DFT results

Crystal, Symmetry, System, Functional, Remark, Result
Sr4Bi2S, Cmce, electrons, r2SCAN+SOC, "The undoped crystal's own electrons and holes change the coefficient by 10 μV/K or more up to 10¹⁸ per cm³ at 900 K, and the second set's often at heavier doping and lower temperature too. Those values hang on the gap, and on giving electrons and holes the same relaxation time. r2SCAN usually makes a gap too narrow. HSE06 gives these bands a gap of 0.62 eV", thermopower at 600 K for a doping level of 1e+18 cm⁻³ -337 μV K⁻¹; thermopower at 600 K for a doping level of 1e+19 cm⁻³ -166 μV K⁻¹; thermopower at 600 K for a doping level of 1e+20 cm⁻³ -89 μV K⁻¹
post-aragonite SrCO3, Pmmn, mobile holes (h⁺), r2SCAN+SOC, -, thermopower at 600 K for a doping level of 1e+18 cm⁻³ 725 μV K⁻¹; thermopower at 600 K for a doping level of 1e+19 cm⁻³ 527 μV K⁻¹; thermopower at 600 K for a doping level of 1e+20 cm⁻³ 331 μV K⁻¹; thermopower at 600 K for a doping level of 1e+21 cm⁻³ 154 μV K⁻¹
Zn2Ga2O5, R3m, electrons, HSE06+SOC, -, thermopower at 600 K for a doping level of 1e+18 cm⁻³ -411 μV K⁻¹; thermopower at 600 K for a doping level of 1e+19 cm⁻³ -220 μV K⁻¹; thermopower at 600 K for a doping level of 1e+20 cm⁻³ -74 μV K⁻¹
Si2BAs, I-42d, free carriers (electrons), HSE06+SOC, -, thermopower at 600 K for a doping level of 1e+18 cm⁻³ -524 μV K⁻¹; thermopower at 600 K for a doping level of 1e+19 cm⁻³ -349 μV K⁻¹; thermopower at 600 K for a doping level of 1e+20 cm⁻³ -165 μV K⁻¹; thermopower at 600 K for a doping level of 1e+21 cm⁻³ -42 μV K⁻¹
Cu3AsSe2S2, C2, free carriers (electrons), HSE06+SOC, -, thermopower at 600 K for a doping level of 1e+18 cm⁻³ -36 μV K⁻¹; thermopower at 600 K for a doping level of 1e+19 cm⁻³ -213 μV K⁻¹; thermopower at 600 K for a doping level of 1e+20 cm⁻³ -152 μV K⁻¹; thermopower at 600 K for a doping level of 1e+21 cm⁻³ -56 μV K⁻¹
Ba2Ca2BiSbO, I4mm, holes, HSE06+SOC, -, thermopower at 600 K for a doping level of 1e+18 cm⁻³ 365 μV K⁻¹; thermopower at 600 K for a doping level of 1e+19 cm⁻³ 256 μV K⁻¹; thermopower at 600 K for a doping level of 1e+20 cm⁻³ 89 μV K⁻¹
Ca3MgO4, Cmmm, free carriers (electrons), r2SCAN+SOC, -, thermopower at 600 K for a doping level of 1e+18 cm⁻³ -585 μV K⁻¹; thermopower at 600 K for a doping level of 1e+19 cm⁻³ -389 μV K⁻¹; thermopower at 600 K for a doping level of 1e+20 cm⁻³ -210 μV K⁻¹; thermopower at 600 K for a doping level of 1e+21 cm⁻³ -82 μV K⁻¹
Au2SnF8, P-1, holes, HSE06+SOC, "The holes are so heavy that they may hop rather than move in bands, which the calculation assumes", thermopower at 600 K for a doping level of 1e+18 cm⁻³ 813 μV K⁻¹; thermopower at 600 K for a doping level of 1e+19 cm⁻³ 614 μV K⁻¹; thermopower at 600 K for a doping level of 1e+20 cm⁻³ 415 μV K⁻¹; thermopower at 600 K for a doping level of 1e+21 cm⁻³ 213 μV K⁻¹
ZnIn3AsSe4, P1, free carriers (electrons), HSE06+SOC, -, thermopower at 600 K for a doping level of 1e+18 cm⁻³ -325 μV K⁻¹; thermopower at 600 K for a doping level of 1e+19 cm⁻³ -148 μV K⁻¹; thermopower at 600 K for a doping level of 1e+20 cm⁻³ -46 μV K⁻¹
Rh2WO6, P42/mnm, mobile holes (h⁺), HSE06+SOC, -, thermopower at 600 K for a doping level of 1e+18 cm⁻³ 789 μV K⁻¹; thermopower at 600 K for a doping level of 1e+19 cm⁻³ 591 μV K⁻¹; thermopower at 600 K for a doping level of 1e+20 cm⁻³ 393 μV K⁻¹; thermopower at 600 K for a doping level of 1e+21 cm⁻³ 198 μV K⁻¹
Zr2Ru3Sb2, R3m, mobile holes (h⁺), r2SCAN+SOC, "The undoped crystal's own electrons and holes change the coefficient by 10 μV/K or more up to 10¹⁸ per cm³ at 600 K and up to 10¹⁹ at 900 K, and the second set's often at heavier doping and lower temperature too. Those values hang on the gap, and on giving electrons and holes the same relaxation time. HSE06 gives these bands a gap of 1.15 eV", thermopower at 600 K for a doping level of 1e+18 cm⁻³ 548 μV K⁻¹; thermopower at 600 K for a doping level of 1e+19 cm⁻³ 373 μV K⁻¹; thermopower at 600 K for a doping level of 1e+20 cm⁻³ 194 μV K⁻¹; thermopower at 600 K for a doping level of 1e+21 cm⁻³ 68 μV K⁻¹
BeZnSi2P4, I-4, free carriers (electrons), HSE06+SOC, -, thermopower at 600 K for a doping level of 1e+18 cm⁻³ -591 μV K⁻¹; thermopower at 600 K for a doping level of 1e+19 cm⁻³ -394 μV K⁻¹; thermopower at 600 K for a doping level of 1e+20 cm⁻³ -205 μV K⁻¹; thermopower at 600 K for a doping level of 1e+21 cm⁻³ -69 μV K⁻¹
ThSe2, Pnma, free carriers (electrons), r2SCAN+SOC, "The undoped crystal's own electrons and holes change the coefficient by 10 μV/K or more up to 10¹⁸ per cm³ at 900 K, and the second set's often at heavier doping and lower temperature too. Those values hang on the gap, and on giving electrons and holes the same relaxation time. r2SCAN usually makes a gap too narrow. HSE06 gives these bands a gap of 1.03 eV", thermopower at 600 K for a doping level of 1e+18 cm⁻³ -546 μV K⁻¹; thermopower at 600 K for a doping level of 1e+19 cm⁻³ -350 μV K⁻¹; thermopower at 600 K for a doping level of 1e+20 cm⁻³ -163 μV K⁻¹; thermopower at 600 K for a doping level of 1e+21 cm⁻³ -38 μV K⁻¹
TiSnGeO6, P-31c, mobile holes (h⁺), r2SCAN+SOC, -, thermopower at 600 K for a doping level of 1e+18 cm⁻³ 804 μV K⁻¹; thermopower at 600 K for a doping level of 1e+19 cm⁻³ 606 μV K⁻¹; thermopower at 600 K for a doping level of 1e+20 cm⁻³ 409 μV K⁻¹; thermopower at 600 K for a doping level of 1e+21 cm⁻³ 221 μV K⁻¹
Ge2SeS3, Cm, free carriers (electrons), HSE06+SOC, -, thermopower at 600 K for a doping level of 1e+18 cm⁻³ -515 μV K⁻¹; thermopower at 600 K for a doping level of 1e+19 cm⁻³ -319 μV K⁻¹; thermopower at 600 K for a doping level of 1e+20 cm⁻³ -143 μV K⁻¹; thermopower at 600 K for a doping level of 1e+21 cm⁻³ -66 μV K⁻¹
AgInSnS4, Imma, electrons, HSE06+SOC, -, thermopower at 600 K for a doping level of 1e+18 cm⁻³ -374 μV K⁻¹; thermopower at 600 K for a doping level of 1e+19 cm⁻³ -189 μV K⁻¹; thermopower at 600 K for a doping level of 1e+20 cm⁻³ -82 μV K⁻¹
ZrNb3O6, R-3, free carriers (electrons), HSE06+SOC, -, thermopower at 600 K for a doping level of 1e+18 cm⁻³ -752 μV K⁻¹; thermopower at 600 K for a doping level of 1e+19 cm⁻³ -553 μV K⁻¹; thermopower at 600 K for a doping level of 1e+20 cm⁻³ -354 μV K⁻¹; thermopower at 600 K for a doping level of 1e+21 cm⁻³ -149 μV K⁻¹
Sr2AuSb, Fm-3m, free carriers (electrons), HSE06+SOC, -, thermopower at 600 K for a doping level of 1e+18 cm⁻³ -623 μV K⁻¹; thermopower at 600 K for a doping level of 1e+19 cm⁻³ -438 μV K⁻¹; thermopower at 600 K for a doping level of 1e+20 cm⁻³ -259 μV K⁻¹; thermopower at 600 K for a doping level of 1e+21 cm⁻³ -118 μV K⁻¹
Mg(H2PO4)2·2H2O, P21/c, free carriers (electrons), HSE06+SOC, -, thermopower at 600 K for a doping level of 1e+18 cm⁻³ -493 μV K⁻¹; thermopower at 600 K for a doping level of 1e+19 cm⁻³ -298 μV K⁻¹; thermopower at 600 K for a doping level of 1e+20 cm⁻³ -124 μV K⁻¹
cubic KCdF3, -, free carriers (electrons), r2SCAN+SOC, -, thermopower at 600 K for a doping level of 1e+18 cm⁻³ -487 μV K⁻¹; thermopower at 600 K for a doping level of 1e+19 cm⁻³ -291 μV K⁻¹; thermopower at 600 K for a doping level of 1e+20 cm⁻³ -118 μV K⁻¹
Bi3AlO6, Cmc21, holes, r2SCAN+SOC, -, thermopower at 600 K for a doping level of 1e+18 cm⁻³ 796 μV K⁻¹; thermopower at 600 K for a doping level of 1e+19 cm⁻³ 597 μV K⁻¹; thermopower at 600 K for a doping level of 1e+20 cm⁻³ 400 μV K⁻¹; thermopower at 600 K for a doping level of 1e+21 cm⁻³ 211 μV K⁻¹
BiZn2VO6, P-1, free carriers (electrons), HSE06+SOC, -, thermopower at 600 K for a doping level of 1e+18 cm⁻³ -784 μV K⁻¹; thermopower at 600 K for a doping level of 1e+19 cm⁻³ -585 μV K⁻¹; thermopower at 600 K for a doping level of 1e+20 cm⁻³ -387 μV K⁻¹; thermopower at 600 K for a doping level of 1e+21 cm⁻³ -188 μV K⁻¹
Pt3Ge, I4/mcm, mobile holes (h⁺), HSE06+SOC, -, thermopower at 600 K for a doping level of 1e+18 cm⁻³ 37 μV K⁻¹; thermopower at 600 K for a doping level of 1e+19 cm⁻³ 38 μV K⁻¹; thermopower at 600 K for a doping level of 1e+20 cm⁻³ 53 μV K⁻¹; thermopower at 600 K for a doping level of 1e+21 cm⁻³ 90 μV K⁻¹
stannite Cu2HgSiTe4, -, free carriers (electrons), r2SCAN+SOC, "The undoped crystal's own electrons and holes change the coefficient by 10 μV/K or more up to 10¹⁸ per cm³ at 300 K, up to 10¹⁹ at 600 K and up to 10¹⁹ at 900 K, and the second set's often at heavier doping and lower temperature too. Those values hang on the gap, and on giving electrons and holes the same relaxation time. r2SCAN usually makes a gap too narrow. HSE06 gives these bands a gap of 0.65 eV", thermopower at 600 K for a doping level of 1e+18 cm⁻³ -129 μV K⁻¹; thermopower at 600 K for a doping level of 1e+19 cm⁻³ -197 μV K⁻¹; thermopower at 600 K for a doping level of 1e+20 cm⁻³ -95 μV K⁻¹
Ag2InGaTe4, I-42m, mobile holes (h⁺), HSE06+SOC, -, thermopower at 600 K for a doping level of 1e+18 cm⁻³ 467 μV K⁻¹; thermopower at 600 K for a doping level of 1e+19 cm⁻³ 319 μV K⁻¹; thermopower at 600 K for a doping level of 1e+20 cm⁻³ 165 μV K⁻¹; thermopower at 600 K for a doping level of 1e+21 cm⁻³ 66 μV K⁻¹
Zn2SnS4, I-42m, mobile holes (h⁺), r2SCAN+SOC, -, thermopower at 600 K for a doping level of 1e+18 cm⁻³ 724 μV K⁻¹; thermopower at 600 K for a doping level of 1e+19 cm⁻³ 526 μV K⁻¹; thermopower at 600 K for a doping level of 1e+20 cm⁻³ 331 μV K⁻¹; thermopower at 600 K for a doping level of 1e+21 cm⁻³ 154 μV K⁻¹
PbSnTe2, P4/mmm, electrons, HSE06+SOC, -, thermopower at 600 K for a doping level of 1e+18 cm⁻³ -3 μV K⁻¹; thermopower at 600 K for a doping level of 1e+19 cm⁻³ -63 μV K⁻¹; thermopower at 600 K for a doping level of 1e+20 cm⁻³ -73 μV K⁻¹
Ag2Al2SeS3, C2, electrons, r2SCAN+SOC, -, thermopower at 600 K for a doping level of 1e+18 cm⁻³ -394 μV K⁻¹; thermopower at 600 K for a doping level of 1e+19 cm⁻³ -205 μV K⁻¹; thermopower at 600 K for a doping level of 1e+20 cm⁻³ -67 μV K⁻¹
Sr5Sn3, I4/mcm, holes, HSE06+SOC, -, thermopower at 600 K for a doping level of 1e+18 cm⁻³ -46 μV K⁻¹; thermopower at 600 K for a doping level of 1e+19 cm⁻³ -44 μV K⁻¹; thermopower at 600 K for a doping level of 1e+20 cm⁻³ -19 μV K⁻¹; thermopower at 600 K for a doping level of 1e+21 cm⁻³ 65 μV K⁻¹
PdTeI2, P-1, mobile holes (h⁺), r2SCAN+SOC, "The undoped crystal's own electrons and holes change the coefficient by 10 μV/K or more up to 10¹⁸ per cm³ at 300 K, up to 10²⁰ at 600 K and up to 10²⁰ at 900 K, and the second set's often at heavier doping and lower temperature too. Those values, of which some even have their sign reversed, hang on the gap, and on giving electrons and holes the same relaxation time. r2SCAN usually makes a gap too narrow. HSE06 gives these bands a gap of 0.49 eV", thermopower at 600 K for a doping level of 1e+18 cm⁻³ -73 μV K⁻¹; thermopower at 600 K for a doping level of 1e+19 cm⁻³ 44 μV K⁻¹; thermopower at 600 K for a doping level of 1e+20 cm⁻³ 219 μV K⁻¹; thermopower at 600 K for a doping level of 1e+21 cm⁻³ 105 μV K⁻¹
Bi4V2O11, P-1, free carriers (electrons), r2SCAN+SOC, -, thermopower at 600 K for a doping level of 1e+18 cm⁻³ -677 μV K⁻¹; thermopower at 600 K for a doping level of 1e+19 cm⁻³ -479 μV K⁻¹; thermopower at 600 K for a doping level of 1e+20 cm⁻³ -285 μV K⁻¹; thermopower at 600 K for a doping level of 1e+21 cm⁻³ -104 μV K⁻¹
NaGe2N3, Cmc21, mobile holes (h⁺), HSE06+SOC, -, thermopower at 600 K for a doping level of 1e+18 cm⁻³ 813 μV K⁻¹; thermopower at 600 K for a doping level of 1e+19 cm⁻³ 614 μV K⁻¹; thermopower at 600 K for a doping level of 1e+20 cm⁻³ 416 μV K⁻¹; thermopower at 600 K for a doping level of 1e+21 cm⁻³ 221 μV K⁻¹